Eu3MgSe2Te2 in R3m was studied in HSE06 (remark: another spin order may be lower), where its magnetic moment equals 21.00 μB per formula unit.
Within r2SCAN+rVV10, the calcium bismuth oxide Ca4Bi2O in I4/mmm is found to have a net magnetic moment of 0.00 μB/formula unit.
Within r2SCAN+rVV10, CsSb4O6Br in P6/mmm is found to have a magnetic moment of 0.00 μB/formula unit.
Within LDA, NiAs-type TiS is found to have a net magnetic moment of 0.00 μB per formula unit.
Within r2SCAN, Ta17SbN30 in Amm2 is found to have a magnetic moment of 0.00 μB per formula unit.
Within r2SCAN+D3, HfMo2 in Fd-3m is found to have a net magnetic moment per f.u. of 0.00 μB.
the nickel tantalum bromide NiTa2Br12 in P-1 was studied in MS-PBEl (remark: another spin order may be lower), where its magnetic moment per formula unit equals 2.00 μB.
Within PBEsol, the Co-Ga compound CoGa in P213 is found to have a net magnetic moment of 0.36 μB per formula unit.
Within r2SCAN, the cerium manganese copper arsenide Ce2Mn3Cu9As7 in P-6 is found to have a net magnetic moment per f.u. of 0.00 μB.
Within r2SCAN+rVV10, the sodium silver arsenide Na2AgAs in Cmcm is found to have a total magnetic moment per formula unit of 0.00 μB.
Within r2SCAN, the copper mercury indium sulfide Cu2HgIn2S5 in Cm is found to have a net moment per formula unit of 0.00 μB.
Within r2SCAN, the Ca-Mg-Co-Rh compound Ca4Mg2Co3Rh in C2 (remark: another spin order may be lower) is found to have a magnetic moment of 3.08 μB per formula unit.
Within r2SCAN+rVV10, the nickel ruthenium antimonide Ni3RuSb3 in C2/m is found to have a magnetic moment of 0.00 μB/formula unit.
the lanthanum yttrium molybdenum oxide LaYMo2O8 in I-4m2 was studied in r2SCAN (remark: another spin order may be lower), where its net magnetic moment equals 2.00 μB/formula unit.
Within PBE, theta-TaN in P-6m2 is found to have a magnetic moment of 0.00 μB per formula unit.
MnFe3Sn2F12 in C2 was studied in PBEsol (remark: another spin order may be lower), where its magnetic moment per formula unit equals 17.00 μB.